Calculated properties

With hybrid DFT (HSE06), we obtain for La2AsTe (P63/mmc) a cell volume per atom of 32 Å3/atom.
With DFT (r2SCAN), we obtain for CaYMg14 intermetallic (P4/mmm) a minimum Mg–Mg interatomic distance of 3.07 Å, a closest Y–Mg contact distance of 3.24 Å and a closest Ca–Mg contact distance of 3.27 Å.
Calculations on Sr4GeP4 (P-43n) with r²SCAN+rVV10 yield a number of electrons in occupied 4s states per Ge atom of 1.2, an occupied Ge 4s band center relative to the valence band maximum of -9.67 eV, a number of electrons in occupied 4p states per Ge atom of 2.6, a number of electrons in occupied 3p states per P atom of 4.5 and an occupied P 3p band center relative to the valence band maximum of -1.40 eV.
Calculations on rhombohedral elemental selenium (R-3) (external pressure of 6 GPa) with HSE06+D3 yield a lattice constant a of 10.75 Å, a unit cell dimension c of 3.973 Å, a ρ_calc of 5.936 g/cm³, a mean nearest-neighbour distance of 2.349 Å, a shortest Se–neighbor distance in the first coordination shell of 2.349 Å and a maximum first-shell bond length around selenium of 2.349 Å. As measured, Se (rhombohedral Se6 (cyclohexaselenium), R-3) at ambient pressure has a = 11.362, c = 4.429 Å (293 K, X-ray diffraction). As measured, Se (rhombohedral Se6, R-3) at ambient pressure has a density of 4.71 g/cm³.
With DFT (r2SCAN), we obtain for the lanthanum iridium antimonide La3Ir3Sb4 (I-43d) a plasma energy of 1.12 eV, a Fermi-surface rms average of vF of 1.51 ×10⁵ m/s and an electrical resistivity times electron MFP of 66.7 ×10⁻¹⁶ Ω m².
With DFT-PBEsol, we obtain for the zinc vanadium selenide ZnV2Se4 (C2/m) a ΔHf of -0.7 eV per atom.
Calculations on yttrium manganate (YMnO3) (P21/m) with r²SCAN+U yield an E(VB) − E(VB−1) in the spin channel of the valence-band maximum of 0.04 eV.
Calculations on the magnesium platinum germanide Mg2Pt3Ge (R-3m) with DFT (r2SCAN) yield an unsigned quadrupole coupling constant (QCC) of Ge of 33.4 MHz and a highest NQR transition frequency for Ge of 5.56 MHz.
With r²SCAN+rVV10, we obtain for orthorhombic Zn2SnO4(001) [spinel (100)] with a cubic PbSe(100) overlayer a smallest cross-interface atomic separation of 2.38 Å.
With hybrid DFT (HSE06), we obtain for the yttrium chromium oxide Y7Cr8O24 (Cm) a theoretical VBM–CBM gap of 1.0 eV.
With DFT (r2SCAN), we obtain for Ag5Au2Zn intermetallic (Pbam) a ΔHf of -0.1 eV per atom.
Calculations on the scandium indium tin bromide ScInSnBr6 (P312) with hybrid DFT (HSE06) yield a theoretical VBM–CBM gap of 3.0 eV.
Calculations on N on O's site in Sn7GeO16 (Immm) (site 8l at 0 0.19 0.38) with r²SCAN with HSE06 band edges (remark: further charges may be stable) yield a ZPL for capture of a valence-band hole (initial charge state -1) of 2.54 eV, a reorganization energy for hole capture by the q = -1 defect of 1.02 eV, an average vibrational quantum for hole capture by a center of charge -1 of 57 meV, a HR factor S, lower limit (h⁺ capture, charge state -1) of 18.0, a crossing-point barrier for nonradiative multiphonon hole capture by the center in charge state -1 of 0.57 eV and a peak emission energy Eem for hole capture at charge -1 (if radiative) of 1.52 eV.
Calculations on Zr6Co5Cu intermetallic (Immm) with DFT (r2SCAN) yield an average Bader volume of Zr of 14.6 Å³, an average Bader volume of Co of 18.9 Å³ and an average Bader volume of Cu of 18.1 Å³.
Calculations on LiPdIn2 intermetallic (Fm-3m) with DFT (r2SCAN) yield a closest Li–In contact distance of 2.84 Å and a closest Pd–In contact distance of 2.84 Å.
Calculations on Gd3ONTe2 (Pnma) with r²SCAN and PBEsol yield an ε∞ of 9.12, an ionic permittivity of 11.7, an optical index n of 3.02, a linear birefringence of 0.231, a below-bandgap Fresnel reflectance of 0.253 and an electronic polarizability of 29.3 Å³ per formula unit.
Calculations on the indium gallium aluminum phosphide In2GaAlP4 (Pm) (uniaxial [010] strain of -1%) with hybrid DFT (HSE06) yield a theoretical VBM–CBM gap of 1.8 eV. Measurements on unstrained Al0.25Ga0.25In0.5P (alloy, F-43m) find a band gap of 2.25 eV (disordered alloy, at direct-indirect crossover composition).
With r²SCAN+rVV10, we obtain for 1T-PdTe2(0001) with a rhombohedral PtTe(0001) overlayer an interfacial work of separation of 0.70 J m-2, a smallest cross-interface atomic separation of 3.45 Å and a V_CPD of -0.01 eV.
Calculations on the (0 0 1) surface plane of magnesium zirconium nitride MgZr2N3 (Pnma) (9.5 Å thick film) with HSEsol yield an electronic density of states near the Fermi level (within about 0.2 eV) of 0.212 states/eV per atom.
Calculations on the lutetium indium sulfide LuInS3 (Cmc21) with rev-vdW-DF2 yield a theoretical VBM–CBM gap of 1.7 eV.
Calculations on valence-band holes in half-Heusler HoPtBi with r²SCAN with spin–orbit coupling (remark: The undoped crystal's own electrons and holes change the coefficient by 10 μV/K or more up to 10¹⁹ per cm³ at 300 K, up to 10²⁰ at 600 K and up to 10²⁰ at 900 K, and the second set's often at heavier doping and lower temperature too. Those values, of which some even have their sign reversed, hang on the overlap, and on giving electrons and holes the same relaxation time. In the DFT code and without spin-orbit coupling, HSE06 gives these bands no gap) yield a thermoelectric power at 900 K and a carrier density of 1e+18 cm⁻³ of -57 uV/K, a thermoelectric power at 900 K and a carrier density of 1e+19 cm⁻³ of -49 uV/K and a thermoelectric power at 900 K and a carrier density of 1e+20 cm⁻³ of 34 uV/K.
Calculations on In3AsS3 (Cm) with sX-LDA yield a theoretical VBM–CBM gap of 0.7 eV.
With r²SCAN+rVV10, we obtain for AgAsO3 (R-3) a ρ_calc of 6.50 g/cm³, an E_compound − E_competing phases of -45 meV atom⁻¹ and an energy of cohesion of 3.97 eV per atom.
Calculations on Sr2Rh2Cu3 intermetallic (C2/m) with DFT (r2SCAN) yield a C_abs/V of a small sphere in water (400–700 nm) of 18 μm²/μm³ and a C_abs/V of a small sphere in water (700–1350 nm) of 4.2 μm²/μm³.